Simulation summary

crystal, symmetry, functional, result
La8AuSn2, "C2/m, #12", r2SCAN meta-GGA, energy above hull 51 meV/atom; cohesive energy 4.29 eV/atom; states at Fermi level 1.01 per eV per atom; unenhanced Sommerfeld coefficient 26.2 mJ/(mol K²); density 7.01 g/cm³; formation energy with spin-orbit coupling -0.537 eV/atom
Hf3Cr2C4N, R3m, PBEsol+DMFT, electronic heat capacity coefficient γ 55.25 mJ/(mol K²)
ordered Cd0.5Zn0.5Te0.5Se0.5, "Cc, #9", r²SCAN+rVV10, vibrational entropy (50 K) 15.2 J/(mol K); vibrational entropy (100 K) 35.6 J/(mol K); vibrational entropy (200 K) 64.8 J/(mol K); vibrational entropy (298 K) 83.6 J/(mol K); vibrational entropy (600 K) 117.8 J/(mol K); vibrational entropy (1000 K) 143.2 J/(mol K)
YMnInO5, "Pbam, #55", "PET-OMat, harmonic, on a structure that the potential relaxed and DFT didn't", ratio of the lowest phonon gap's upper edge to its lower (1 if there is no gap) by a learned potential 1; zero-point energy by a learned potential 64.1 meV per atom; vibrational entropy at 298 K by a learned potential 156.8 J/(mol K)